Calculated properties

compound, space group, functional, result
WNiPd₄, C2/c, r2SCAN meta-GGA, number of 5d electrons per tungsten atom in filled states 4.8; centroid of the occupied W 5d PDOS (EF = 0) -3.16 eV; number of 3d electrons per nickel atom in filled states 8.8; centroid of the occupied Ni 3d PDOS (EF = 0) -1.57 eV; number of 4d electrons per palladium atom in filled states 9.2; centroid of the occupied Pd 4d PDOS (EF = 0) -3.46 eV
La₆In₂Ga, P6̄2m, r2SCAN meta-GGA, number of 5p electrons per indium atom in filled states 2.2; centroid of the occupied In 5p PDOS (EF = 0) -1.05 eV; number of 4s electrons per gallium atom in filled states 1.2; centroid of the occupied Ga 4s PDOS (EF = 0) -5.71 eV; number of 4p electrons per gallium atom in filled states 2.2; centroid of the occupied Ga 4p PDOS (EF = 0) -1.16 eV
PdAu₅Zn₂, Pbam, r2SCAN meta-GGA, number of 4d electrons per palladium atom in filled states 9.5; centroid of the occupied Pd 4d PDOS (EF = 0) -2.91 eV; number of 5d electrons per gold atom in filled states 9.8; centroid of the occupied Au 5d PDOS (EF = 0) -4.88 eV; number of 3d electrons per zinc atom in filled states 10; centroid of the occupied Zn 3d PDOS (EF = 0) -7.79 eV
C₆H₆ClN₅, P2₁, r2SCAN+rVV10, number of 2p electrons per carbon atom in filled states 2.7; VBM-referenced center of mass of the occupied C 2p partial DOS -5.00 eV; number of 1s electrons per hydrogen atom in filled states 0.6; VBM-referenced center of mass of the occupied H 1s partial DOS -6.18 eV; number of 2p electrons per nitrogen atom in filled states 3.3; VBM-referenced center of mass of the occupied N 2p partial DOS -4.62 eV
effenbergerite (BaCuSi₄O₁₀), -, r2SCAN+U, number of 2p electrons per oxygen atom in filled states 5.2; VBM-referenced center of mass of the occupied O 2p partial DOS -3.37 eV
Ba₆Au₂Al, Fmmm, r2SCAN+rVV10, number of 5p electrons per barium atom in filled states 6.0; centroid of the occupied Ba 5p PDOS (EF = 0) -14.34 eV; number of 5d electrons per gold atom in filled states 9.8; centroid of the occupied Au 5d PDOS (EF = 0) -4.49 eV; number of 3p electrons per aluminum atom in filled states 3.3; centroid of the occupied Al 3p PDOS (EF = 0) -0.83 eV
ternary skutterudite Rh2Ge3Se3, R-3, r2SCAN meta-GGA, number of 4d electrons per rhodium atom in filled states 8.2; VBM-referenced center of mass of the occupied Rh 4d partial DOS -3.19 eV; number of 4s electrons per germanium atom in filled states 1.5; VBM-referenced center of mass of the occupied Ge 4s partial DOS -8.62 eV; number of 4p electrons per germanium atom in filled states 2.3; VBM-referenced center of mass of the occupied Ge 4p partial DOS -3.81 eV
P, Pm, r2SCAN+rVV10, number of 3p electrons per phosphorus atom in filled states 3.3; VBM-referenced center of mass of the occupied P 3p partial DOS -4.24 eV
Y₄Ag₂In₅, P2/m, r2SCAN meta-GGA, number of 5p electrons per indium atom in filled states 2.2; centroid of the occupied In 5p PDOS (EF = 0) -2.35 eV
La₂Pd₄Sb₃As, P4̄m2, r2SCAN meta-GGA, number of 5s electrons per antimony atom in filled states 1.5; centroid of the occupied Sb 5s PDOS (EF = 0) -10.01 eV; number of 5p electrons per antimony atom in filled states 3.4; centroid of the occupied Sb 5p PDOS (EF = 0) -3.52 eV; number of 4s electrons per arsenic atom in filled states 1.7; centroid of the occupied As 4s PDOS (EF = 0) -11.19 eV
Zr₂Cu₂GeSiAs₂, P4̄m2, r2SCAN meta-GGA, number of 4d electrons per zirconium atom in filled states 3.2; centroid of the occupied Zr 4d PDOS (EF = 0) -3.06 eV; number of 3d electrons per copper atom in filled states 9.7; centroid of the occupied Cu 3d PDOS (EF = 0) -3.72 eV; number of 4s electrons per germanium atom in filled states 1.3; centroid of the occupied Ge 4s PDOS (EF = 0) -9.15 eV
HfZrTiAg, P4mm, r2SCAN meta-GGA, number of 5d electrons per hafnium atom in filled states 3.2; centroid of the occupied Hf 5d PDOS (EF = 0) -1.59 eV; number of 4d electrons per zirconium atom in filled states 3.3; centroid of the occupied Zr 4d PDOS (EF = 0) -1.36 eV; number of 3d electrons per titanium atom in filled states 2.8; centroid of the occupied Ti 3d PDOS (EF = 0) -1.21 eV
Ti₂Pd₂Cu₂InGa, P4̄m2, r2SCAN meta-GGA, number of 3d electrons per titanium atom in filled states 2.9; centroid of the occupied Ti 3d PDOS (EF = 0) -1.97 eV; number of 4d electrons per palladium atom in filled states 9.2; centroid of the occupied Pd 4d PDOS (EF = 0) -3.85 eV; number of 3d electrons per copper atom in filled states 9.7; centroid of the occupied Cu 3d PDOS (EF = 0) -3.32 eV
GaRhS₃, Pnma, r2SCAN meta-GGA, number of 4s electrons per gallium atom in filled states 1.0; VBM-referenced center of mass of the occupied Ga 4s partial DOS -7.55 eV; number of 4p electrons per gallium atom in filled states 1.6; number of 4d electrons per rhodium atom in filled states 7.8; VBM-referenced center of mass of the occupied Rh 4d partial DOS -2.31 eV; number of 3p electrons per sulfur atom in filled states 4.5
BaZn₄Ga₂, Cmmm, r2SCAN meta-GGA, number of 4p electrons per gallium atom in filled states 3.2; centroid of the occupied Ga 4p PDOS (EF = 0) -2.69 eV
Gd₄Si₂O₇Se₃, I4₁/amd, r2SCAN meta-GGA, number of 5d electrons per gadolinium atom in filled states 1.4; VBM-referenced center of mass of the occupied Gd 5d partial DOS -3.73 eV; number of 4f electrons per gadolinium atom in filled states 7.1; VBM-referenced center of mass of the occupied Gd 4f partial DOS -4.76 eV; number of 3p electrons per silicon atom in filled states 0.9; VBM-referenced center of mass of the occupied Si 3p partial DOS -6.53 eV
AgIn₂, Fm3̄m, r2SCAN meta-GGA, number of 4d electrons per silver atom in filled states 9.7; centroid of the occupied Ag 4d PDOS (EF = 0) -5.56 eV; number of 5s electrons per indium atom in filled states 1.3; centroid of the occupied In 5s PDOS (EF = 0) -5.34 eV; number of 5p electrons per indium atom in filled states 2.0; centroid of the occupied In 5p PDOS (EF = 0) -3.16 eV
BaSb₂F₁₂, P1̄, r2SCAN+rVV10, number of 5p electrons per barium atom in filled states 6.0; VBM-referenced center of mass of the occupied Ba 5p partial DOS -8.36 eV; number of 5s electrons per antimony atom in filled states 0.6; VBM-referenced center of mass of the occupied Sb 5s partial DOS -6.57 eV; number of 5p electrons per antimony atom in filled states 0.8; VBM-referenced center of mass of the occupied Sb 5p partial DOS -3.49 eV
Ba₃Rh(CN)₃, P6₃/m, r2SCAN meta-GGA, number of 2p electrons per nitrogen atom in filled states 3.9; VBM-referenced center of mass of the occupied N 2p partial DOS -5.49 eV
Ba2RuPtP, P4/nmm, r2SCAN+rVV10, number of 3p electrons per phosphorus atom in filled states 3.8; centroid of the occupied P 3p PDOS (EF = 0) -4.30 eV
LiZrPdTl, F4̄3m, r2SCAN meta-GGA, number of 6p electrons per thallium atom in filled states 2.8; VBM-referenced center of mass of the occupied Tl 6p partial DOS -2.09 eV
MgSnTeO₆, P321, r2SCAN meta-GGA, number of 5p electrons per tellurium atom in filled states 1.2; VBM-referenced center of mass of the occupied Te 5p partial DOS -5.06 eV; number of 2p electrons per oxygen atom in filled states 5.1; VBM-referenced center of mass of the occupied O 2p partial DOS -2.27 eV
(H₅O₂)(BF₄), P2₁/c, r2SCAN+rVV10, number of 2p electrons per fluorine atom in filled states 5.5; VBM-referenced center of mass of the occupied F 2p partial DOS -2.45 eV
Ca2Pb, Pnma, r2SCAN meta-GGA, number of 6s electrons per lead atom in filled states 1.8; VBM-referenced center of mass of the occupied Pb 6s partial DOS -8.44 eV; number of 6p electrons per lead atom in filled states 4.5; VBM-referenced center of mass of the occupied Pb 6p partial DOS -1.51 eV